MgFeF$_6$ in P-1, T = 300 K
functional: r2SCAN+U
median free path of the heat carriers: 12 nm
median speed of heat-carrying phonons: 2.9 km/s
median phonon lifetime (heat-carrying modes): 4.0 ps